Calculations on holes in Ga3AlP4 in I-42m with HSE06 + SOC yield a S at carrier concentration 1e+18 cm⁻³ and T = 900 K of 691 μV/K, a S at carrier concentration 1e+19 cm⁻³ and T = 900 K of 493 μV/K, a S at carrier concentration 1e+20 cm⁻³ and T = 900 K of 298 μV/K and a S at carrier concentration 1e+21 cm⁻³ and T = 900 K of 124 μV/K. Calculations on cubic Pd₂AuIn in Fm-3m, No. 225 with DFT (r2SCAN) (remark: elastically unstable) yield a ρ of 13 g/cm³. With DFT (r2SCAN), we obtain for tetragonal Ba₃Au₂In in P4/mmm, No. 123 a bulk elastic modulus of 31 GPa. Calculations on Ca₅Si₃ deposited on Si(111), with In segregation with r²SCAN with HSE06 band edges (remark: this method failed its lab check) yield an electron Schottky barrier of 0.68 eV and a hole Schottky barrier of 0.44 eV. Calculations on hexagonal HfWC₂ in P6₃/mmc, No. 194 with DFT (r2SCAN) yield a mean atomic volume of 11.3 Å^3/atom. Calculations on monoclinic Rb₃CeY₂Te₆ in C2/m, No. 12 with r²SCAN+rVV10 yield an average Bader volume per Rb atom of 29.8 Å3, an average Bader volume per Ce atom of 22.9 Å3, an average Bader volume per Y atom of 16.8 Å3 and an average Bader volume per Te atom of 51.2 Å3. Calculations on trigonal AuPbAs in P3m1, No. 156 with DFT (r2SCAN) yield a lowest zone-center optical phonon frequency (negative if imaginary) of 46.30 cm^-1. Calculations on Hf4AlAsN2 in P-6m2 with DFT (r2SCAN) yield a bandgap calculated with spin–orbit coupling (SOC) of 0.00 eV. Calculations on zinc selenide (ZnSe) (ε = +3% along [111], all other strain components zero) with PET-MAD-S 1.6 (machine-learned potential) yield a strain-induced change in total energy of 6.769 meV per atom and a uniaxial stress (+ tensile, − compressive) of 3.167 GPa. With r²SCAN + SOC, we obtain for electron carriers in monoclinic Bi₂In₄S₉ in P2₁/m, No. 11 a S at carrier concentration 1e+18 cm⁻³ and T = 300 K of -556 μV/K, a S at carrier concentration 1e+19 cm⁻³ and T = 300 K of -359 μV/K and a S at carrier concentration 1e+20 cm⁻³ and T = 300 K of -169 μV/K. With DFT (r2SCAN), we obtain for monoclinic BaAgAsSe₃ in P2₁/m, No. 11 a ⟨d⟩ from the As site to its 6 NNs of 2.795 Å. Calculations on tetragonal Ba₂CuO₄ in I4/mmm, No. 139 with DFT (r2SCAN) yield an average self-force constant of Ba of 120 N/m, an average self-force constant of Cu of 269 N/m and an average self-force constant of O of 102 N/m.